Computed values

rhombohedral C1 Ge1 Si1 Sn1 [R3m] by LDA → unit cell volume (hexagonal axes, Z = 3) 212.4 Å³
monoclinic Be1 F5 Mo1 [C2/c] by r2SCAN+U → unit cell volume (Z = 4) 370.7 Å³
wurtzite InP [P63mc] by PBEsol → unit cell volume 101.3 Å³, number of atoms in the cell 4
orthorhombic BaZrO₃ (barium zirconate) [Imma] by r2SCAN+rVV10 → unit cell volume (20 atoms) 294.8 Å³, volume per atom 14.74 Å³
rhombohedral NaIO₃ (sodium iodate) [R3m] by LDA → unit cell volume (hexagonal axes, Z = 3) 233.8 Å³
Ca3V2O8 [C2/m] by MACE-MPA-0 (machine-learned potential) → unit cell volume (Z = 2) 355.9 Å³
rhombohedral Ba1 Rh2 Zn1 [R3̄m] by rev-vdW-DF2 → unit cell volume (hexagonal axes) 281.1 Å³, number of atoms in the cell 12
monoclinic Ge3 Ru1 Y3 [C2/m] by r²SCAN → unit cell volume 595.0 Å³, number of formula units Z 4, volume per atom 21.25 Å³
tetragonal Co1 Se2 Zn1 [P4̄m2] by optB88-vdW (remark: not the ground state) → unit cell volume (Z = 1) 87.88 Å³
rhombohedral Bi4 Mg1 Rh2 [R3̄m] by MACE-MPA-0 (machine-learned potential) → unit cell volume (hexagonal axes) 526.8 Å³, number of atoms in the cell 21
orthorhombic C2 I2 O2 Os1 [Pbca] by r²SCAN → unit cell volume 1485 Å³, number of atoms in the cell 56, volume per atom 26.52 Å³
type-a potassium copper fluoride by RPBE → unit cell volume (Z = 4) 317.4 Å³
orthorhombic InI (indium(I) iodide) [Cmcm] by r²SCAN → unit cell volume 303.1 Å³, number of atoms in the cell 8
rhombohedral Al7 Au3 Yb1 [R3̄c] by r²SCAN → unit cell volume (hexagonal axes, Z = 6) 1179 Å³, volume per atom 17.86 Å³
Cd3In2O6 [R3m] by HSE06 → unit cell volume (hexagonal axes, Z = 3) 492.7 Å³, volume per atom 14.93 Å³
forsterite (Mg2SiO4) [Pnma] by vdW-DF-cx → unit cell volume 293.7 Å³, number of formula units Z 4
trigonal As1 Ba1 O6 V1 [P312] by HSE06 → unit cell volume 122.6 Å³, number of formula units Z 1
tetragonal La2 Mg1 N2 [I4/mmm] by r²SCAN → unit cell volume 195.0 Å³, number of atoms in the cell 10
tetragonal Ta₂Si (ditantalum silicide) [I4/mcm] by r2SCAN+rVV10 → unit cell volume 190.8 Å³, number of atoms in the cell 12
tetragonal ScTaO₄ (scandium tantalate) [I4̄m2] by r2SCAN+D3(BJ)-ATM → unit cell volume 157.0 Å³, number of formula units Z 2, volume per atom 13.09 Å³
La2CoCuI [P-6m2] by r²SCAN → unit cell volume (Z = 1) 134.5 Å³, volume per atom 26.90 Å³
tetragonal Al8 Co1 Hf2 [P4/mmm] by r²SCAN → unit cell volume 177.2 Å³, number of formula units Z 1
ZnSe (zinc selenide) by PBE+U → unit cell volume 185.3 Å³, number of atoms in the cell 8, volume per atom 23.16 Å³
orthorhombic Mo1 Pt2 [Immm] by PET-OMAD-S (machine-learned potential) → unit cell volume (6 atoms) 89.17 Å³
GeSiO4 [P-421m] by PBEsol → unit cell volume 103.4 Å³, number of formula units Z 2
trigonal Ag2 Au1 Sb1 [P3m1] by PBE → unit cell volume (4 atoms) 81.43 Å³
monoclinic Cd2 Hg1 Se4 Zn1 [Pm] by PBEsol → unit cell volume (8 atoms) 214.9 Å³
rock-salt manganese(II) oxide [Fm3̄m] by r²SCAN → unit cell volume 86.00 Å³, number of formula units Z 4
Se [Pbam] by LDA → unit cell volume (4 atoms) 85.51 Å³
monoclinic Cs1 Cu1 S3 Si1 [C2/m] by PBEsol → unit cell volume 654.7 Å³, number of formula units Z 4
rhombohedral Hg2 Li8 Sn1 [R3̄m] by r²SCAN → unit cell volume (hexagonal axes) 581.1 Å³, number of formula units Z 3, volume per atom 17.61 Å³
monoclinic Cd2 Te3 Zn1 [Cc] by PET-MAD-S 1.6 (machine-learned potential) → unit cell volume 786.9 Å³, number of atoms in the cell 24